DFT results

formula & symmetry & functional & result \\
\hline
Sr5InSi2 & I4/mcm & r2SCAN & unit cell volume (32 atoms) 1116 Å³; volume per atom 34.88 Å³ \\
C40 VSi$_2$ & P6$_4$22 & SevenNet-l3i5 (machine-learned potential) & volume of the unit cell 115.0 Å³; number of atoms in the cell 9; volume per atom 12.77 Å³ \\
triclinic C$_{28}$H$_{29}$ClCuN$_3$O$_4$ & P1 & r2SCAN+rVV10 & volume of the unit cell 600.6 Å³; number of atoms in the cell 66 \\
ζ-Cu$_{10}$Sb$_3$ & - & r2SCAN & unit-cell volume 369.2 Å³; number of formula units Z 2; volume per atom 14.20 Å³ \\
TlFe(SO4)2 & C2/m & r2SCAN+U & cell volume V (24 atoms) 369.4 Å³; volume per atom 15.39 Å³ \\
tetragonal Zn$_4$Bi$_2$IBr & I$\bar{4}$ & PET-OMAD-S (machine-learned potential) & cell volume 485.8 Å³; number of formula units Z 2; volume per atom 30.37 Å³ \\
monoclinic scandium indium nitride Sc$_5$InN$_6$ & C2/m & PET-OMat-S (machine-learned potential) & unit cell volume 282.5 Å³; number of atoms in the cell 24 \\
wolframite-type MnWO4 & - & HSE06 & cell volume (12 atoms) 139.1 Å³ \\